Calculated properties

GGA-PBEsol run on FeAu2Ni [No. 123] (remark: not the ground state) finished: total magnetic moment per formula unit = 3.67 μ_B
r²SCAN run on Sn7Ge3 [No. 139] finished: total magnetic moment per formula unit = 0.00 μ_B
r²SCAN run on Hf3V2O8 [No. 10] finished: total magnetic moment per formula unit = 0.00 μ_B
HSEsol run on YCu2ScTe4 [P2/m] finished: total magnetic moment per formula unit = 0.00 μ_B
r²SCAN run on columbite CdNb2O6 finished: total magnetic moment per formula unit = 0.00 μ_B
GGA-PBE run on La2VCrO6 [P4/mmm] (remark: another spin order may be lower) finished: total magnetic moment per formula unit = 4.85 μ_B
GGA-PBEsol run on Ti2CoRu2IrAl2 [R3m] finished: total magnetic moment per formula unit = 0.00 μ_B
r²SCAN run on TiVMn3 [P4/nmm] finished: total magnetic moment per formula unit = 0.00 μ_B
r²SCAN run on MgNb [No. 12] finished: total magnetic moment per formula unit = 0.00 μ_B
r²SCAN+rVV10 run on Zr3AsTe3 [P63/m] finished: total magnetic moment per formula unit = 0.00 μ_B
GGA-PBE run on CeNiBe [P-62m] finished: total magnetic moment per formula unit = 0.00 μ_B
r²SCAN run on Ti2CoSi2 [No. 12] finished: total magnetic moment per formula unit = 0.00 μ_B
r²SCAN+rVV10 run on β-In2Se3 [No. 166] finished: total magnetic moment per formula unit = 0.00 μ_B
r²SCAN+rVV10 run on Lu6PtI10 [No. 2] finished: total magnetic moment per formula unit = 0.00 μ_B
r²SCAN run on Mn5Co2 [No. 166] finished: total magnetic moment per formula unit = 0.00 μ_B
r²SCAN+rVV10 run on double perovskite Ba2InSbO6 finished: total magnetic moment per formula unit = 0.00 μ_B
r²SCAN run on hemimorphite (Zn4Si2O7(OH)2·H2O) finished: total magnetic moment per formula unit = 0.00 μ_B
r²SCAN+rVV10 run on TlTeSe2 [No. 2] finished: total magnetic moment per formula unit = 0.00 μ_B
r²SCAN run on TiNb [No. 65] finished: total magnetic moment per formula unit = 1.1 μ_B
r²SCAN run on W3Mo [Cmcm] finished: total magnetic moment per formula unit = 0.00 μ_B
WC run on Na2Mn3NbO8 [R-3m] (remark: not the ground state) finished: total magnetic moment per formula unit = 11.80 μ_B
r²SCAN+rVV10 run on Na2(N3)I [P21/c] finished: total magnetic moment per formula unit = 0.00 μ_B
HSE06+D3 run on TlAlSe2 [No. 119] finished: total magnetic moment per formula unit = 0.00 μ_B
BEEF-vdW run on FeMo3B4 [No. 6] (remark: another spin order may be lower) finished: total magnetic moment per formula unit = 1.85 μ_B